{"formula": "LiBO2", "sg": "I-42d", "case": "temperature: 300", "xc": "Boltzmann equation in r2SCAN", "lattice thermal conductivity (κxx + κyy + κzz)/3 at 300 K in r2SCAN [W/(m K)]": 35.3, "300 K lattice thermal conductivity (LTC) in the lowest-κ direction from r2SCAN Boltzmann transport calculations [W/(m K)]": 34.03, "mean relative phonon linewidth at 300 K (BTE, r2SCAN) [%]": 0.80, "relative coherence contribution to the lattice thermal conductivity at 300 K (BTE, r2SCAN) [%]": 1.00}
{"formula": "Zn₄BeS₅", "sg": "#82", "case": "temperature: 300", "xc": "Boltzmann equation in r2SCAN", "lattice thermal conductivity (κxx + κyy + κzz)/3 at 300 K in r2SCAN [W/(m K)]": 17.93, "300 K lattice thermal conductivity (LTC) in the lowest-κ direction from r2SCAN Boltzmann transport calculations [W/(m K)]": 17.22, "max/min LTC anisotropy at 300 K (DFT-r2SCAN + BTE)": 1.06, "mean relative phonon linewidth at 300 K (BTE, r2SCAN) [%]": 0.91, "relative coherence contribution to the lattice thermal conductivity at 300 K (BTE, r2SCAN) [%]": 0.62}